Calculated properties

GdLaS₃ [Pnma, no. 62] | r²SCAN | m_h* (∥ b) 1.1 m_0 | hole eff. mass (a direction) 1.2 m_0 | effective hole mass along the crystallographic c axis 1.5 m_0
CuTa₂W₅ [Pm, no. 6] | GGA-PBEsol | heat of formation 0.11 eV/atom
BCaNi₂ [P6₂22, no. 180] | r²SCAN | hyperbolic bandwidth 0.00 eV | mean imaginary dielectric constant ε₂ due to interband transitions at wavelengths of 800 to 2500 nm 40
Y2Pt4CuSi3 [P-4m2] | r²SCAN | 11 component of the elastic stiffness tensor in Voigt notation 226 GPa | 12 component of the elastic stiffness tensor in Voigt notation 99.5 GPa | 13 component of the elastic stiffness tensor in Voigt notation 148 GPa | 33 component of the elastic stiffness tensor in Voigt notation 235 GPa | 44 component of the elastic stiffness tensor in Voigt notation 47.7 GPa | 66 component of the elastic stiffness tensor in Voigt notation 1.3 GPa